Simulation summary

According to r²SCAN+D3(BJ), double perovskite Ba$_2$YSbO$_6$ has a lowest optical-branch frequency at the BZ center (negative for an imaginary mode) of 20.75 1/cm, an average high-frequency dielectric constant of 3.954, a mean long-wavelength refractive index of 1.988 and a birefringence (n$_e$ − n$_o$) of 0.000. At the PET-OMat-S+D3(BJ) (machine-learned potential) level, trigonal KScS$_2$ (P$\bar{3}$m1) shows a lowest optical-branch frequency at the BZ center (negative for an imaginary mode) of 101.7 1/cm, an orientation-averaged phonon thermal conductivity at 300 K of 6.203 W/(m·K), a basal-plane (⊥ c) lattice thermal conductivity at T = 300 K of 7.428 W/(m·K), a lattice thermal conductivity parallel to c (300 K) of 3.754 W/(m·K) and an isotopically pure lattice thermal conductivity κ$_{pure}$ at 300 K, averaged over x, y and z of 6.256 W/(m·K). At the MACE-MPA-0 (machine-learned potential) level, monoclinic K$_2$AcLuSe$_4$ (P2/m) shows a lowest optical-branch frequency at the BZ center (negative for an imaginary mode) of 51.52 1/cm. At the DFT-HSE06 level, Cs1 Ge2 K1 Pd1 (P-6m2) shows a lowest optical-branch frequency at the BZ center (negative for an imaginary mode) of 19.44 1/cm. At the DFT-PBEsol level, SrPb2Br5Cl (Cm) (on the lattice of CaPb2Br5Cl) shows a lowest optical-branch frequency at the BZ center (negative for an imaginary mode) of 20.94 1/cm, an average high-frequency dielectric constant of 4.401 and a mean long-wavelength refractive index of 2.098. At the PET-OMat-S (machine-learned potential) level, monoclinic Cu$_2$HgSiS$_4$ (Pc) shows a lowest optical-branch frequency at the BZ center (negative for an imaginary mode) of 36.42 1/cm. According to r²SCAN+rVV10, W4SeTe7 (Cm) (+1.6% uniaxial strain along [001]) has a lowest optical-branch frequency at the BZ center (negative for an imaginary mode) of 21.15 1/cm. According to DFT-PBEsol, Ba2PCl (R-3m) has a lowest optical-branch frequency at the BZ center (negative for an imaginary mode) of 74.76 1/cm. According to DFT-HSE06, orthorhombic Rh$_2$CdGa$_3$ (Fmmm) has a lowest optical-branch frequency at the BZ center (negative for an imaginary mode) of 17.50 1/cm. At the PET-OMat-S (machine-learned potential) level, Ru2Al3 (I4/mmm) shows a lowest optical-branch frequency at the BZ center (negative for an imaginary mode) of 142.0 1/cm. At the PET-OMat-S (machine-learned potential) level, tetragonal Rb$_2$SeBr$_4$ (I4/mmm) shows a lowest optical-branch frequency at the BZ center (negative for an imaginary mode) of 26.51 1/cm. At the SevenNet-l3i5+D3(BJ) (machine-learned potential) level, trigonal Mg$_2$Ga$_2$Te$_2$Se$_3$ (P$\bar{3}$m1) shows a lowest optical-branch frequency at the BZ center (negative for an imaginary mode) of 18.01 1/cm.